Simulation summary

Sn2TeSe6, neutral Sn on the Se site (next to 1 Sn and 2 Te) in a sheet, 27-atom cell by HSE -> calculated widest DOS gap near the Fermi level EF 1.274 eV, calculated occupied-unoccupied gap 1.274 eV
Ga2NSb (P3m1, no. 156), +4.5% shear strain between [1-100] and [0001] by GGA-PBEsol -> shearing stress 0.299 GPa
NaAgUSe3 (Cmcm, no. 63) by HSE -> calculated bandgap 2.16 eV
Re4Os4Ge13 (C2/c, no. 15) by r²SCAN -> magnetic moment per atom 0.00 μB per atom
Eu3CdO(210) (Pm-3m, no. 221) by r²SCAN -> E_vac − EF 2.66 eV
HgFeO3 (P21/m) by r2SCAN+U+rVV10 -> ⟨q_Bader⟩(Hg) 1.21 e, ⟨q_Bader⟩(Fe) 1.89 e, ⟨q_Bader⟩(O) -1.03 e
Sr4Sn3O10(102) (I4/mmm, no. 139), outermost layer SnO2, subsurface SrO, SrO, SnO2 and SrO by r²SCAN -> surface energy 1.47 J m-2
ZrTi2Ni9 (R-3m, no. 166) by HSE06 + spin-orbit coupling -> intrinsic carrier concentration ni at room temperature 1e+21 cm^-3, intrinsic carrier concentration ni at T = 600 K 1.1e+21 cm^-3, intrinsic carrier concentration ni at T = 900 K 1.2e+21 cm^-3
K3La2CeSe6 (C2/m, no. 12) by r2SCAN+rVV10 -> magnetic moment per atom 0.08 μB per atom
LiSrSeI (R-3m, no. 166) by r2SCAN+rVV10 -> me* in the ab plane 0.47 m_e, effective mass of electrons along the crystallographic c axis 1.4 m_e
ScAuAg (P4/mmm, no. 123) by r²SCAN -> a 3.539 angstrom, c 8.806 angstrom, ρ 10.53 g/cc, average nearest-neighbor distance 2.894 angstrom, average distance from Ag to its 10 nearest neighbors 2.910 angstrom
MgPd6In5 (Cmmm, no. 65) by r²SCAN -> reflectivity at 450 nm 36 %, reflectivity at 550 nm 38 %, reflectivity at 633 nm 69 %, reflectivity at 650 nm 76 %